Computed values

DFT (r2SCAN) run on PdPtSi₂ in P2₁/m, no. 11 finished: cell volume V (Z = 2) = 119.5 Å³
DFT (LDA) run on copper antimony diselenide in P3m1, no. 156 finished: cell volume V = 97.12 Å³, number of formula units Z = 1
hybrid DFT (HSE06) run on KAgO₂ in C2/m, no. 12 finished: cell volume V = 133.6 Å³, number of formula units Z = 2, volume per atom = 16.70 Å³
DFT (PBEsol) run on ferroelectric orthorhombic hafnium oxide finished: cell volume V (12 atoms) = 131.8 Å³